DFT results

We ran DFT-r2SCAN on LaP3O9·3H2O (P-6) and found that its electrons per atom (filled shells, P 3p) is 1.1, its band centre from the valence band top (filled shells, P 3p) is -5.60 eV, its electrons per atom (filled shells, O 2p) is 5.0 and its band centre from the valence band top (filled shells, O 2p) is -2.84 eV.
We ran r2SCAN+U+rVV10 on ZrVO2Cl2 (Pmm2) and found that its hole mass (along b) is 9.3 m_e.
We ran DFT-r2SCAN on indium(III) arsenate (I41/amd) (at 600 kelvin) and found that its median free path (heat carriers) is 8.1 nm, its median speed (heat carriers) is 3.0 km/s and its median lifetime (heat carriers) is 2.2 ps.
We ran r2SCAN shifted to the HSE06 gap on NaCr2RhO8 (C2/m) and found that its calculated onset above band gap is 0.21 eV, its onset of direct absorption at 10 per μm is 2.41 eV, its direct absorption at 589 nm is 0.00 per μm and its efficiency of an ideal solar cell 0.5 μm thick by direct absorption is 14.3 %.
We ran r2SCAN+U on Ca4ZnCoSi4O14 (P-4) and found that its field gradient Vzz (Si) is 3.74 ×10²¹ V/m² and its field gradient's asymmetry (Si) is 0.89.
We ran DFT-r2SCAN on GaHfSbO6 (P42nm) and found that its powder d is 0.32 pm/V, its largest d with pump and harmonic polarised alike is 0.75 pm/V and its Miller ratio is 0.010 pm/V.
When TaNb2Ir (101) (P42/mmc) (top layer a half layer of Nb, then TaNb) is calculated with DFT-r2SCAN, the outer atoms move out from slab middle (Nb) is -0.26 Å.
We ran DFT-r2SCAN on a neutral chlorine vacancy defect (site 1 of 2) in Cs2NiCl5 (I4mm) (32-atom simulation cell) and found that its largest spin moment on one atom is 0.954 μB.
When ordered Si0.5Ge0.4Sn0.1 (Imm2) (-1.2% [001] uniaxial strain) is calculated with GFN1-xTB (tight binding), the volume is 23.6 Å³/atom.
When C13H11ClO3S (P-1) is calculated with r2SCAN+rVV10 shifted to the HSE06 gap, the onset of direct absorption at 1 per μm is 4.64 eV, the calculated onset above band gap is 0.16 eV, the onset of direct absorption at 10 per μm is 5.11 eV, the direct absorption at 589 nm is 0.00 per μm and the efficiency of an ideal solar cell 0.5 μm thick by direct absorption is 0.0 %.
When Sr3Pt2Sn3 (Cmcm) is calculated with DFT-r2SCAN, the unscreened plasma energy of free electrons is 3.24 eV, the least unscreened plasma energy over polarisations is 2.25 eV, the lowest plasmon is 11.71 eV, the sunlight absorbed by an opaque piece is 49 %, the daylight through a 10 nm film is 36 % and the width of hyperbolic range is 0.00 eV.
When β-SrSi2 (I41/amd) is calculated with r2SCAN + spin-orbit coupling (remark: The undoped crystal's own electrons and holes change the coefficient by 10 μV/K or more up to 10²¹ per cm³ at 300 K, up to 10²¹ at 600 K and up to 10²¹ at 900 K, and the second set's often at heavier doping and lower temperature too. Those values, of which some even have their sign reversed, hang on the overlap, and on giving electrons and holes the same relaxation time. r2SCAN can close a real gap. HSE06 gives these bands no gap), the undoped Seebeck coefficient with scattering by density of states (300 K) is -3 μV/K, the undoped Seebeck coefficient with scattering by density of states (600 K) is -7 μV/K and the undoped Seebeck coefficient with scattering by density of states (900 K) is -12 μV/K.
When Bi2Te3/InSe bilayer is calculated with r2SCAN+rVV10, the binding energy is 12.47 meV/Å² and the spacing is 3.574 Å.
When copper hopping between interstitial positions in stannite Cu2CdSiTe4 (I-42m) (ion charge: 1, path: the easiest) is calculated with HSE06 on a learned potential's paths, the migration barrier is 0.18 eV.
When Pt3Si (I4/mcm) is calculated with DFT-r2SCAN, the formation energy is -0.49 eV/atom. As measured, Pt3Si (phase not stated) has a formation enthalpy of -211 kJ/mol (298 K).
When Rb2LiLa(BO3)2 (P21/c) is calculated with DFT-r2SCAN, the elastic constant (C44) is 17.3 GPa, the elastic constant (C55) is 26.0 GPa, the elastic constant (C66) is 25.3 GPa, the elastic constant (C15) is 1.2 GPa, the elastic constant (C25) is -3.5 GPa and the elastic constant (C35) is 2.3 GPa.
We ran DFT-r2SCAN on CaReN3 (C2/c) and found that its electron mass (at 11° from c) is 1.4 m_e, its electron mass (at 11° from the normal to the bc plane) is 3.6 m_e and its electron mass (along b) is 4.3 m_e.
When V3Mn6AlSi2 (Immm) (double counting: fixed, bands: pbesol, kelvin: 600) is calculated with PBEsol+DMFT at 600 K with a fixed double counting, paramagnetic, the paramagnet's gap by DMFT is 0.0 eV, the mass enhancement by DMFT is 2.10, the electronic heat capacity coefficient γ by DMFT, per formula unit is 66.4 mJ/(mol K²), the paramagnet's largest lasting local moment along one axis by DMFT is 1.00 μB and the largest instantaneous local moment along one axis by DMFT is 2.26 μB.
When electrons in Sr3WO6 (P21/c) is calculated with r2SCAN + spin-orbit coupling, the Seebeck coefficient at 300 K (doping 1e+18 per cm³) is -533 μV/K, the Seebeck coefficient at 300 K (doping 1e+19 per cm³) is -338 μV/K, the Seebeck coefficient at 300 K (doping 1e+20 per cm³) is -171 μV/K and the Seebeck coefficient at 300 K (doping 1e+21 per cm³) is -77 μV/K.
When LiNiGa (P63/mmc) is calculated with DFT-r2SCAN, the mean Bader basin volume (Li) is 3.2 Å³, the mean Bader basin volume (Ni) is 16.8 Å³ and the mean Bader basin volume (Ga) is 17.5 Å³.
We ran DFT-r2SCAN on HfNbNi2 (P4/mmm) and found that its formation energy is -0.18 eV/atom.
When SrRu2Al9 (P6/mmm) is calculated with DFT-r2SCAN, the colour CIELAB (L*) is 77, the colour CIELAB (a*) is -2, the colour CIELAB (b*) is -5 and the colour CIELAB (C*) is 5.
We ran DFT-HSE06 on a chemically disordered alloy of BaSn0.7Zr0.3(PO4)2 (C2/m) and found that its calculated band gap is 6.07 eV.
We ran DFT-r2SCAN on Cr4Si3 (P2) and found that its density is 5.61 g/cm³, its energy above competing phases is 45 meV/atom, its cohesive energy is 4.17 eV/atom and its states at Fermi level is 0.49 per eV per atom.